First-principles data

* As1 Cd3 I3 in Pm: HSE06 calculated least direct gap 1.85 eV
* ordered Ga0.5Al0.5As in Cm, +1.6% uniaxial strain along [100]: LDA calculated smallest direct gap 0.841 eV
* CsCdAs in P213: PBE density 5.00 g/cm³, energy above competing phases 44 meV/atom, cohesive energy 1.85 eV/atom
* Au1 K1 Te1 in P6_3/mmc: r2SCAN density 6.42 g/cm³, energy above competing phases -49 meV/atom, cohesive energy 2.95 eV/atom
* Hf1 O4 W1 in Pmn2_1: CHGNet 0.3.0 (machine-learned potential) (remark: doubtful: it relaxed to a cell whose proportions differ from the given one's by over 8%; without LO-TO splitting) top optical phonon 656 cm⁻¹
* Ge1 Mg1 Pt1 in F-43m, wavelength: 532, thickness: 10: PBEsol, for the best-conducting or the mean polarisation (remark: above a zero of ε1 at 2.71 eV that is too damped to count) energy of the lowest plasmon for the best-conducting or the mean polarisation 15.87 eV
* Mn2ThSiF4 in Cm: r2SCAN+U density 5.46 g/cm³, energy above competing phases 456 meV/atom
* Ag1 Cu2 Pt1 in I-4m2: MACE-MPA-0 (machine-learned potential) lowest optical phonon at the zone centre (negative if imaginary) 116.8 cm⁻¹
* Co1 Cr1 in P4/mmm: MEAM (force field) (remark: doubtful: it relaxed to a cell whose proportions differ from the given one's by over 8%) volume 11.3 Å³ per atom
* WAl5 in P6322: r2SCAN plasma energy in r2SCAN 4.04 eV, resistivity at 300 K of a square wire 8 nm wide in r2SCAN 34.9 μΩ cm, phonon-limited resistivity at 77 K by Ziman's formula in r2SCAN 1.08 μΩ cm, rise of the phonon-limited resistivity with temperature at 300 K in r2SCAN 0.406 % per K, Drude lifetime of the electrons at 300 K in r2SCAN 27.9 fs, ratio of the highest to the lowest resistivity by direction in r2SCAN 1.43
* ordered Hf0.75Zr0.25P in P3m1: r2SCAN net moment 0.00 μB per atom
* wurtzite aluminum monophosphide: GFN1-xTB (tight binding) volume 21.5 Å³ per atom
* NaBiCr2O8 in I-4m2: r2SCAN hydrostatic piezoelectric coefficient 0.0 pC/N, largest piezoelectric shear coefficient 18.3 pC/N, largest coupling of a shear thickness vibration 3.0 %
* Cs2 F6 Te1 in P-3m1: PBE volume 21.9 Å³ per atom
* L12 scandium trialuminide, at 10 GPa: PET-MAD-S 1.6 (machine-learned potential) (remark: without LO-TO splitting) top optical phonon 388 cm⁻¹
* HfTaVC2 in R3m, on the lattice of TiTaVC2: PBEsol density of states within about 0.2 eV of the Fermi level 0.366 states/eV per atom, Drude plasma energy (mean over directions) 3.042 eV, Drude plasma energy (in the basal plane) 3.135 eV, Drude plasma energy (along c) 2.847 eV, resistivity times mean free path, ρλ (mean over directions) 18.55 10⁻¹⁶ Ω m², resistivity times mean free path, ρλ (in the basal plane) 17.13 10⁻¹⁶ Ω m²
* Cl6 Cu1 Zr1 in C2: r2SCAN+rVV10 energy of formation -1.64 eV per atom
* KHgScO3 in P-1: HSE06 calculated band gap 3.78 eV
* Ca4 O1 S3 in Pm-3m: revPBE+D3(BJ) elastic Debye temperature 499.7 K
* Ir1 Si3 Th1 in I4mm: r2SCAN energy of formation -0.86 eV per atom
* GaAlN2 in R3m, at 3 GPa: PBEsol lowest optical phonon at the zone centre (negative if imaginary) 174.7 cm⁻¹, mean lattice thermal conductivity at 300 K 156.0 W/(m K), lattice thermal conductivity across the c axis at 300 K 175.3 W/(m K), lattice thermal conductivity along the c axis at 300 K 117.4 W/(m K), mean lattice thermal conductivity at 300 K with a single isotope of each element 170.9 W/(m K)
* F7 Ni1 Rb1 Zr1 in Cmcm: PBE+U net moment 0.20 μB per atom
* Li2VO3 in Fddd: r2SCAN+U density 3.67 g/cm³, energy above competing phases 31 meV/atom
* Cu3 K2 O6 Sc1 in R-3m: r2SCAN largest atomic moment 0.56 μB, magnetisation 0.00 T, lead of parallel spins over the best other order -1 meV per magnetic atom